DFT results

rhombohedral FeIn2AlO6 (R3) / r²SCAN+U / maximum integrated spin magnetization within an atomic sphere: 3.98 μ_B
Ge–Ge0.9375Si0.0625 heterointerface on a (110) Si0.5Ge0.5 substrate / HSE06 with spin–orbit coupling / conduction band offset of Ge0.9375Si0.0625 with respect to Ge: 0.0215 eV / valence band offset of Ge with respect to Ge0.9375Si0.0625: 0.0656 eV / calculated band gap of Ge: 0.548 eV / calculated band gap of Ge0.9375Si0.0625: 0.635 eV
La4Ge2Bi (I-42d) / r²SCAN / V/N: 31.3 A^3/atom
monoclinic AlV3O9 (C2/c), vacant vanadium site (Va_V), 8f (0.12, 0.1, 0.18) / HSE06 (remark: further charges may be stable) / (+/2+) charge transition level above the VBM: 1.17 eV / (+/2+) charge transition level below the CBM: 2.72 eV / (-/+) charge transition level above the VBM: 2.21 eV / (-/+) charge transition level below the CBM: 1.69 eV / (2-/-) charge transition level above the VBM: 3.47 eV / (2-/-) charge transition level below the CBM: 0.43 eV
triclinic C8H9CoNO6 (P-1), (110) surface plane, terminated by H (out of HON) over 2 H (out of 3 H), H (out of 3 H), ON (out of HON) and 2 H / r²SCAN+rVV10 / outward displacement of the outermost H atoms relative to the slab centre: 0.00 Å
AgZnInSe3 (Cm), In on Zn's site / HSE06 / (0/+) charge transition level above the VBM: 0.94 eV / donor ionization energy (0/+): 0.01 eV
SrLaSbTe (R3m), C on Sb's site / HSE06 (remark: further charges may be stable) / acceptor ionization energy (-/0): 0.15 eV / (-/0) charge transition level below the CBM: 0.76 eV
ZnAl2O4 spinel (Fd-3m) / r²SCAN, of the electrons alone, at long wavelengths / refractive index anisotropy (Δn): 0.000 / refractive index (RI): 1.795; vs expt.: refractive index = 1.78 (gahnite, at 589 nm)
tetragonal HfZr3C4 (I4/mmm) / r²SCAN / ρ: 8.033 g/cc / average nearest-neighbor distance ⟨dNN⟩: 2.341 Å / a: 4.694 Å / c: 9.386 Å / avg. NN distance at the C site (2 neighbors): 2.343 Å
rhombohedral PbTa4O11 (R32) / r²SCAN shifted to the HSE06 gap / absorption threshold for vertical transitions at α = 1 μm⁻¹: 4.59 eV / calculated absorption onset relative to the band gap: 0.04 eV / absorption threshold for vertical transitions at α = 10 μm⁻¹: 4.86 eV / α at 589 nm (direct transitions only): 0.00 per μm / limiting efficiency of a 0.5-micrometre-thick solar cell based on the direct absorption spectrum: 0.0 %
PtSnO4 (Cmmm) / r²SCAN / conduction-band effective mass: 0.30 m₀
trigonal CaAs2O6 (P-31m), Er dopant on a Ca site (ErCa), in the growth environment that most promotes this defect / r²SCAN with HSE06 band edges / energy of formation for net charge +1 with the electron chemical potential at the VBM: -2.78 eV / energy of formation for net charge -1 with the electron chemical potential at the VBM: 7.55 eV
tetragonal In3Ga2N5 (I-4m2) / HSE06 / calculated minimum direct energy gap: 1.144 eV
cubic Hf4O (P-43m), spin-unpolarized / r²SCAN / ρ: 11.96 g/cc / E_coh: 6.62 eV/atom / N(EF): 1.30 per eV per atom
Mn4AlSiC2 (P-6m2) / r²SCAN / reflectance at a wavelength of 450 nm: 50 % / reflectance at a wavelength of 550 nm: 54 % / reflectance at a wavelength of 633 nm: 55 % / reflectance at a wavelength of 650 nm: 55 %
CuGaSTe (Cc) / HSE06 / polycrystalline transverse sound velocity: 2.438 km s⁻¹ / Debye temperature from elastic constants: 284.8 K
orthorhombic RbAuUSe3 (Cmcm) / r²SCAN+rVV10 / principal EFG component Vzz at the Rb site: 1.84 ×10²¹ V/m² / EFG asymmetry parameter η at the Rb site: 0.58 / magnitude of e²qQ/h at the Rb site: 5.94 MHz / highest-frequency Rb NQR line: 3.13 MHz
Ti4Ta2Nb2W (P-1) / r²SCAN / CIE L*: 75 / redness (a*): 5 / CIELAB yellow-blue coordinate b*: 0.00 / chroma C*: 5
K2Pd3Se4 (Fddd) / r²SCAN+rVV10 shifted to the HSE06 gap / calculated absorption onset relative to the band gap: 0.22 eV / absorption threshold for vertical transitions at α = 10 μm⁻¹: 1.96 eV / α at 589 nm (direct transitions only): 13 per μm / limiting efficiency of a 0.5-micrometre-thick solar cell based on the direct absorption spectrum: 25.0 %
orthorhombic Ba3Sc(CO3)F7 (Cmcm), (110) surface plane, terminated by Ba over 3 F / r²SCAN / γ_surf: 0.50 J/m²
monoclinic CdHg3Mg4S2Se6 (Cm) / HSE06 / ρ: 5.197 g/cc / average nearest-neighbor distance ⟨dNN⟩: 2.564 Å / a: 28.50 Å / unit-cell edge length b: 4.253 Å / c: 7.365 Å / ∠(a, c) of the conventional cell: 105.0 degrees
monoclinic K2W2O7 (P2_1/c) / r²SCAN / principal EFG component Vzz at the K site: -1.76 ×10²¹ V/m² / EFG asymmetry parameter η at the K site: 0.62 / magnitude of e²qQ/h at the K site: 2.57 MHz / highest-frequency K NQR line: 1.36 MHz / principal EFG component Vzz at the W site: -20.1 ×10²¹ V/m² / EFG asymmetry parameter η at the W site: 0.63
tetragonal TaNbCu3In3 (P4mm) / PBEsol / lowest q = 0 optical phonon frequency ν_opt (minus sign if imaginary): 51.85 1/cm
monoclinic CrBrCl2 (C2/m) / derived from the RPA on the spins' coupling (on r²SCAN+U's orbitals) (remark: too small to rank the orders) / energy gain of the best antiparallel spin arrangement over parallel alignment in the random phase approximation: -0.3 meV per magnetic atom